SevenNet-l3i5 (machine-learned potential) run on TiHf3N4 in Cm, monoclinic finished: volume of the unit cell = 180.3 Å³, number of formula units Z = 2
r2SCAN run on K2GeSnBi2 in P3m1, trigonal finished: volume of the conventional unit cell = 218.9 Å³, number of formula units Z = 1
r²SCAN+rVV10 run on LiPtIn2 in Fm-3m finished: unit cell volume = 276.3 Å³, number of atoms in the cell = 16
LDA run on SnPb4S3Te2 in I4mm, tetragonal finished: unit cell volume = 558.3 Å³, number of formula units Z = 2
r²SCAN+rVV10 run on ScKP4O12 in C2/c, monoclinic finished: unit cell volume (72 atoms) = 856.8 Å³
r2SCAN run on Mo3FeS4 in P-1, triclinic finished: unit-cell volume = 271.7 Å³, number of formula units Z = 2
PBEsol run on PtFe2 in P-3m1, trigonal finished: unit cell volume (6 atoms) = 77.26 Å³
r2SCAN run on Sc3CuAu2In3 in P-62m finished: cell volume V (9 atoms) = 176.1 Å³, volume per atom = 19.57 Å³